When W2TiSiC4 [P3m1, #156] (under biaxial strain of -1% in the (0001) plane) is calculated with PET-MAD-S 1.6 (machine-learned potential), the lowest q = 0 optical phonon frequency ν_opt (minus sign if imaginary) is 62.24 cm-1. When Ta2FeCoIr2Zn2 [P-4m2, #115] is calculated with r2SCAN, the DOS(E_F) is 0.41 per eV per atom. We ran r2SCAN on a neutral V_N center (next to 3 Hf and 3 Ti) in Ti5Hf2C2N5 [P-1, #2] (28-atom host supercell) and found that its average outward displacement of the defect's nearest neighbors is 0.057 angstrom and its maximum change in position of a host atom is 0.093 angstrom. We ran PBEsol with the coupling to phonons on Zr9TiIn2 [P4/mmm, #123] and found that its electronic specific heat coefficient γ is 46.58 mJ/(mol K²).